r2SCAN+rVV10 gives Gd2O2Br (space group I4/mmm) a largest atomic magnetic moment of 6.94 μB, a saturation magnetization of 0.00 T and an energetic preference for ferromagnetism over the lowest-lying alternative ordering of -14.2 meV per magnetic atom.
r2SCAN+U predicts that Ca2FeGaO5 (space group Ima2) has a largest atomic magnetic moment of 3.88 μB, a saturation magnetization of 0.00 T and an energetic preference for ferromagnetism over the lowest-lying alternative ordering of -215 meV per magnetic atom.
r²SCAN gives K2AgF4 (space group I4/mmm) (remark: the magnetic order is undecided) a largest atomic magnetic moment of 0.19 μB, a saturation magnetization of 0.03 T, an absolute value of the spin polarization at EF of 75 % and an energetic preference for ferromagnetism over the lowest-lying alternative ordering of 0.0 meV per magnetic atom.
r²SCAN predicts that chrome carbide (space group Pnma) has a largest atomic magnetic moment of 1.64 μB, a saturation magnetization of 0.00 T, an absolute value of the spin polarization at EF of 0.0 % and an energetic preference for ferromagnetism over the lowest-lying alternative ordering of -50 meV per magnetic atom.
r²SCAN gives AgCrTiS4 (space group P2/m) a largest atomic magnetic moment of 2.71 μB, a saturation magnetization of 0.00 T and an energetic preference for ferromagnetism over the lowest-lying alternative ordering of -14 meV per magnetic atom.
r²SCAN predicts that Na4Cu5O10 (space group C2/m) has a largest atomic magnetic moment of 0.09 μB, a saturation magnetization of 0.05 T, an absolute value of the spin polarization at EF of 96 % and an energetic preference for ferromagnetism over the lowest-lying alternative ordering of 8 meV per magnetic atom.
r²SCAN predicts that Cs5GdO4 (space group Pmmn) (remark: the magnetic order is undecided) has a largest atomic magnetic moment of 6.81 μB, a saturation magnetization of 0.28 T and an energetic preference for ferromagnetism over the lowest-lying alternative ordering of 0.0 meV per magnetic atom.
r2SCAN+U gives Sr2InWO6 (space group P21/c) a largest atomic magnetic moment of 0.43 μB, a saturation magnetization of 0.09 T and an energetic preference for ferromagnetism over the lowest-lying alternative ordering of 1 meV per magnetic atom.
r²SCAN predicts that dicobalt phosphide (space group Amm2) has a largest atomic magnetic moment of 1.49 μB, a saturation magnetization of 0.00 T and an absolute value of the spin polarization at EF of 0.0 %.
HSE gives LiNiO2 (space group P21/c) a largest atomic magnetic moment of 0.86 μB, a saturation magnetization of 0.00 T and an energetic preference for ferromagnetism over the lowest-lying alternative ordering of -1 meV per magnetic atom.
r²SCAN predicts that LiSc2CoC4 (space group Immm) (remark: the magnetic order is undecided) has a largest atomic magnetic moment of 0.54 μB, a saturation magnetization of 0.00 T, an absolute value of the spin polarization at EF of 0.0 % and an energetic preference for ferromagnetism over the lowest-lying alternative ordering of -4 meV per magnetic atom.
r²SCAN gives EuHgSn (space group P63mc) a largest atomic magnetic moment of 6.88 μB, a saturation magnetization of 0.99 T, an absolute value of the spin polarization at EF of 65 % and an energetic preference for ferromagnetism over the lowest-lying alternative ordering of 4 meV per magnetic atom.
r²SCAN gives KDy2NiO5 (space group C2/m) (remark: 4f moments left out) a largest atomic magnetic moment of 1.21 μB, a saturation magnetization of 0.07 T, an absolute value of the spin polarization at EF of 43 % and an energetic preference for ferromagnetism over the lowest-lying alternative ordering of 41 meV per magnetic atom.
GGA-PBE predicts that AgHgF8 (space group P-1) has a largest atomic magnetic moment of 0.25 μB, a saturation magnetization of 0.07 T, an absolute value of the spin polarization at EF of 93 % and an energetic preference for ferromagnetism over the lowest-lying alternative ordering of 2 meV per magnetic atom.
r2SCAN+U predicts that CoPa2O6 (space group I41/acd) has a largest atomic magnetic moment of 2.57 μB, a saturation magnetization of 0.00 T and an energetic preference for ferromagnetism over the lowest-lying alternative ordering of -1 meV per magnetic atom.
r2SCAN+U gives FeCr2O6 (space group P42/mnm) a largest atomic magnetic moment of 3.92 μB, a saturation magnetization of 0.27 T, an absolute value of the spin polarization at EF of 100 % and an energetic preference for ferromagnetism over the lowest-lying alternative ordering of -13.4 meV per magnetic atom.
r²SCAN predicts that USc2Ti2Pt5 (space group Cmcm) (remark: the magnetic order is undecided) has a largest atomic magnetic moment of 1.99 μB, a saturation magnetization of 0.00 T, an absolute value of the spin polarization at EF of 0.0 % and an energetic preference for ferromagnetism over the lowest-lying alternative ordering of -3 meV per magnetic atom.
r2SCAN+U predicts that Na5Co2F12 (space group P-1) (remark: the magnetic order is undecided) has a largest atomic magnetic moment of 3.13 μB, a saturation magnetization of 0.15 T and an energetic preference for ferromagnetism over the lowest-lying alternative ordering of -1 meV per magnetic atom.
r²SCAN predicts that TiFeCoGe (space group F-43m) has a largest atomic magnetic moment of 1.45 μB, a saturation magnetization of 0.00 T, an absolute value of the spin polarization at EF of 0.0 % and an energetic preference for ferromagnetism over the lowest-lying alternative ordering of -64 meV per magnetic atom.
r²SCAN gives NiPd (space group R-3m) a largest atomic magnetic moment of 1.04 μB, a saturation magnetization of 0.52 T and an absolute value of the spin polarization at EF of 45 %.
r²SCAN predicts that GdMoGe (space group P4/nmm) has a largest atomic magnetic moment of 7.24 μB, a saturation magnetization of 1.45 T, an absolute value of the spin polarization at EF of 45 % and an energetic preference for ferromagnetism over the lowest-lying alternative ordering of 11 meV per magnetic atom.
r²SCAN predicts that BaFe2TeSe2 (space group Pm) has a largest atomic magnetic moment of 3.20 μB, a saturation magnetization of 0.00 T and an energetic preference for ferromagnetism over the lowest-lying alternative ordering of -160.6 meV per magnetic atom.
r²SCAN gives Rb3Mn2CAs2 (space group I4/mmm) a largest atomic magnetic moment of 4.11 μB, a saturation magnetization of 0.00 T and an energetic preference for ferromagnetism over the lowest-lying alternative ordering of -366 meV per magnetic atom.
r2SCAN+U gives NaLaVO4 (space group P4/nmm) a largest atomic magnetic moment of 0.69 μB, a saturation magnetization of 0.00 T and an energetic preference for ferromagnetism over the lowest-lying alternative ordering of -54.3 meV per magnetic atom.